Sc2MnCo2 intermetallic (Immm) | r²SCAN | field gradient Vzz (Sc) -2.95 ×10²¹ V/m² | field gradient's asymmetry (Sc) 0.04 | quadrupole coupling size (Sc) 15.7 MHz | highest NQR line (Sc) 3.36 MHz | field gradient Vzz (Mn) 7.78 ×10²¹ V/m² | field gradient's asymmetry (Mn) 0.01
MnNi4Ge (C2/m) | r²SCAN | field gradient Vzz (Mn) -2.52 ×10²¹ V/m² | field gradient's asymmetry (Mn) 0.96 | quadrupole coupling size (Mn) 20.1 MHz | highest NQR line (Mn) 5.36 MHz | field gradient Vzz (Ge) -1.38 ×10²¹ V/m² | field gradient's asymmetry (Ge) 0.42
RbHC4O4Cl6 (C2/c) | r2SCAN+rVV10 | field gradient Vzz (Rb) 3.67 ×10²¹ V/m² | field gradient's asymmetry (Rb) 0.50 | quadrupole coupling size (Rb) 11.8 MHz | highest NQR line (Rb) 6.16 MHz | field gradient Vzz (H) 0.34 ×10²¹ V/m² | field gradient's asymmetry (H) 0.85
Li2CuTaSe4 (lithium copper tantalum selenide) (P-42m) | r2SCAN+rVV10 | field gradient Vzz (Se) 8.58 ×10²¹ V/m² | field gradient's asymmetry (Se) 0.02
PbLi2SiSeS3 (Cm) | r²SCAN | field gradient Vzz (Li) 0.17 ×10²¹ V/m² | field gradient's asymmetry (Li) 0.20 | quadrupole coupling size (Li) 0.164 MHz | highest NQR line (Li) 0.083 MHz | field gradient Vzz (Pb) -8.40 ×10²¹ V/m² | field gradient's asymmetry (Pb) 0.22
Ca2Cu3Zn4Al intermetallic (P-4m2) | r²SCAN | field gradient Vzz (Ca) 1.08 ×10²¹ V/m² | field gradient's asymmetry (Ca) 0.10 | quadrupole coupling size (Ca) 1.07 MHz | highest NQR line (Ca) 0.228 MHz | field gradient Vzz (Al) -0.97 ×10²¹ V/m² | field gradient's asymmetry (Al) 0.00
Y3Fe7Al2 intermetallic (R-3m) | r²SCAN | field gradient Vzz (Al) -2.67 ×10²¹ V/m² | field gradient's asymmetry (Al) 0.00 | quadrupole coupling size (Al) 9.46 MHz | highest NQR line (Al) 2.84 MHz
MnScPaO6 (P312) | r2SCAN+U | field gradient Vzz (Mn) -0.30 ×10²¹ V/m² | field gradient's asymmetry (Mn) 0.00 | quadrupole coupling size (Mn) 2.37 MHz | highest NQR line (Mn) 0.712 MHz | field gradient Vzz (Sc) 2.19 ×10²¹ V/m² | field gradient's asymmetry (Sc) 0.00